compound, symmetry, functional, result
PbPd4As3, No. 44, r2SCAN meta-GGA, volume of the conventional unit cell (16 atoms) 294.2 Å³
Mn3B4, No. 71, "PET-OMat (a learned potential that was trained on PBE), at its own relaxed structure and not DFT's", unit-cell volume (14 atoms) 110.6 Å³
W3NbCN3, No. 156, r2SCAN meta-GGA, cell volume V 83.53 Å³; number of atoms in the cell 8
Rb4Zr3Se14, C2/c, r²SCAN+rVV10, unit cell volume 2601 Å³; number of formula units Z 4